Simulation summary

With HSE06, we obtain for MgNaP [P4/nmm] a calculated least direct gap of 2.47 eV.

With r2SCAN+rVV10, we obtain for Ca7N [P-3m1] a volume of 34.5 Å³/atom.

Calculations on Cu4ErPt [F-43m] with PET-OMat-S (machine-learned potential) yield a lowest optical phonon at the zone centre (negative if imaginary) of 79.18 cm⁻¹.

Calculations on BaCu2Sb4 [I4/mmm] with r2SCAN yield an energy of formation of -0.24 eV/atom.